Task: estimate the r²SCAN result for Na₄CeY₃S₈ (space group R3̄m, #166).
Answer: magnetization M 0.06 μB/atom

Q: What does r²SCAN give for NiPtAu (space group I4mm, #107)?
A: The imaginary dielectric function ε2 (interband only) at 3 eV is 11 and the imaginary dielectric function ε2 (interband only) at 5 eV is 5.8.

Task: estimate the r²SCAN result for Ba₃Be₄Si₄B₄O₂₁ (space group P2₁, #4).
Answer: formation enthalpy -3.03 eV per atom

Task: estimate the r²SCAN result for SrY₂H₈ (space group Immm, #71).
Answer: energy above the hull (EAH) 35 meV/atom, cohesive energy per atom 3.28 eV per atom and mass density 4.01 g/cm^3

Q: What does PET-OMat-S+D3(BJ) (machine-learned potential) give for CdHgZn₄Te₆ (space group P3m1, #156)?
A: The incompressibility is 44 GPa.

Q: What does r²SCAN give for YAuOSe (space group Cmme)?
A: The incompressibility is 90 GPa.

Q: What does r²SCAN give for BaCaGa₂Al₂ (space group P3̄m1, #164)?
A: The C11 is 110 GPa, the C12 is 25.8 GPa, the C13 is 24.4 GPa, the C33 is 49.2 GPa, the C44 is 28.9 GPa and the C14 is -1.6 GPa.

Task: estimate the r2SCAN+rVV10 with HSE06 band edges result for sulfur substituting for oxygen in Pb(OH)Cl (space group C2/m, #12).
Answer: free-to-bound emission linewidth at 300 K (electron capture in charge state +1) 0.65 eV